Computed values

- amorphous Si95Al5 oxynitride with 44% N: r²SCAN+rVV10 (remark: a learned potential made the glass) mean Born effective charge (BEC) on aluminum atoms 2.70 e, mean Born effective charge (BEC) on nitrogen atoms -2.15 e, mean Born effective charge (BEC) on oxygen atoms -1.81 e, mean Born effective charge (BEC) on silicon atoms 3.19 e